DFT results

Crystal  Space group  Method  Result
GaGe2Te  R3m  r2SCAN+D4  unit cell volume (hexagonal axes, 24 atoms) 635.8 Å³; volume per atom 26.49 Å³
LiH2SeI  Pmma  r2SCAN+D4  unit cell volume 210.4 Å³; number of formula units Z 2
CdS  P42/mnm  Stillinger-Weber (force field)  unit cell volume 218.5 Å³; number of formula units Z 4
IrSnSe4  P-1  HSE06+D3(BJ)  unit cell volume 130.1 Å³; number of formula units Z 1
ThOF2  Pnma  r2SCANh  unit cell volume (16 atoms) 222.7 Å³
Mg14CoAlO16  P4/mmm  r2SCAN+U  unit cell volume (Z = 1) 296.6 Å³; volume per atom 9.270 Å³
ThSi  Pnma  OFR2  unit cell volume (8 atoms) 190.8 Å³; volume per atom 23.85 Å³
Ba2HgAsBi  Cmc21  MACE-MPA-0 (machine-learned potential)  unit cell volume 743.4 Å³; number of formula units Z 4